Within DFT-LDA, A15 Nb3Ge (space group Pm-3n) is found to have a conventional cell volume (8 atoms) of 129.6 Å³.

Within DFT (r2SCAN), Cs₂AgBi (space group Cmcm) is found to have a conventional cell volume (Z = 4) of 711.5 Å³.

In₂AlSbAs₂ (space group P3̄m1) was studied in DFT (PBEsol), where its conventional cell volume equals 135.9 Å³, its number of formula units Z equals 1 and its volume per atom equals 22.65 Å³.

Ba3TaTi2O9 (space group P4/mmm) was studied in DFT (PBEsol), where its conventional cell volume (15 atoms) equals 194.1 Å³.

Within DFT (PBE), γ-MoC (space group P-6m2) is found to have a conventional cell volume of 20.77 Å³ and a number of formula units Z of 1.

MnRh (space group Pm3̄m) was studied in DFT (PBEsol), where its conventional cell volume equals 26.67 Å³ and its number of atoms in the cell equals 2.

Within DFT (r2SCAN), HfTiO4 (space group I41/amd) is found to have a conventional cell volume (24 atoms) of 289.5 Å³ and a volume per atom of 12.06 Å³.

Within HSE12s, Pt₂Mg₃ (space group P3̄m1) is found to have a conventional cell volume of 92.13 Å³, a number of atoms in the cell of 5 and a volume per atom of 18.43 Å³.

VWIrAu (space group Pmmm) was studied in DFT (r2SCAN), where its conventional cell volume (4 atoms) equals 59.30 Å³ and its volume per atom equals 14.82 Å³.

Within DFT (r2SCAN), Cs₂AgVS₄ (space group Fddd) is found to have a conventional cell volume of 2038 Å³ and a number of formula units Z of 8.

Within DFT (r2SCAN), Ti3AlSnB3 (space group P-6m2) is found to have a conventional cell volume (16 atoms) of 209.8 Å³.

Within HSE06+D3, Na₄HgP₂ (space group R3̄m) is found to have a conventional cell volume (hexagonal axes, Z = 3) of 512.0 Å³.

Within PBEsol+D3(BJ), PbZn₇S₇Se (space group P3m1) is found to have a conventional cell volume of 323.7 Å³, a number of atoms in the cell of 16 and a volume per atom of 20.23 Å³.

Within DFT (PBE), LiY₄Cr₃Sn₄ (space group P6₃mc) is found to have a conventional cell volume of 560.4 Å³ and a number of formula units Z of 2.

CoSi₁₅N₃₂ (space group R3̄) was studied in DFT (r2SCAN), where its conventional cell volume (hexagonal axes) equals 1054 Å³ and its number of formula units Z equals 3.

Within DFT (r2SCAN), MnP-type NiSi (space group Pnma) is found to have a conventional cell volume (8 atoms) of 95.17 Å³.